First-principles data

Si0.025Hf0.975O2 [P21/c], random substitutional alloy / hybrid DFT (HSE06) / band gap from the valence band maximum to the conduction band edge near k = (0.45, 0, 0.13): 5.70 eV
ZnSnAs0.5Sb1.5 [I-42d], random substitutional alloy / hybrid DFT (HSE06) / bandgap to the lowest conduction state at the zone-edge wave vector (0.5, 0.5, 0): 0.83 eV